{"formula": "tetragonal CsMg4SbAs2", "sg": "P4/mmm", "case": "-1% equibiaxial strain in (100)", "xc": "DFT (r2SCAN)", "remark": "doubtful", "electron band mass [mₑ]": 0.24}
{"formula": "tetragonal Tl2RuCl6", "sg": "I4/mmm", "xc": "r2SCAN+rVV10", "electron band mass [mₑ]": 5.50}